Computed values

According to PET-MAD-S 1.6 (machine-learned potential), Cs4Au2PAs in Amm2, No. 38 has a unit-cell volume of 578.6 Å³ and a number of formula units Z of 2.